| formula | space group | functional | mean interatomic distance between potassium and its 6 nearest neighbouring atoms [Å] |
|---|---|---|---|
| monoclinic K2LaBiSe4 | P2/m, No. 10 | DFT-r2SCAN | 3.336 |